Within DFT-PBE, NaGd₂CF₃ [R3m, #160] is found to have a magnetic moment per formula unit of 0.00 μB.

Within r²SCAN+U, strontium manganese oxide (SrMnO₂) [P2/m, #10] is found to have a magnetic moment per formula unit of 0.00 μB.

SrO [P-6m2] was studied in DFT-r2SCAN, where its magnetic moment per formula unit equals 0.00 μB.

Within DFT-r2SCAN, TlGeRuO6 [P312] is found to have a magnetic moment per formula unit of 0.00 μB.

intermetallic Nb₂VAu₉ [P3̄m1, #164] was studied in DFT-HSE06 (remark: another spin order may be lower), where its magnetic moment per formula unit equals 9.37 μB.

calcium manganese oxide (CaMn₂O₄) [Ama2, #40] was studied in r²SCAN+U+rVV10, where its magnetic moment per formula unit equals 0.00 μB.

Within DFT-HSE06, PdF2-type nickel fluoride [Pa3̄, #205] (remark: other calculations of this phase find no net moment) is found to have a magnetic moment per formula unit of 2.00 μB.

Within r²SCAN+U+rVV10, (H3O)Cr(H5O2)F5·2H2O [Pc] is found to have a magnetic moment per formula unit of 0.00 μB.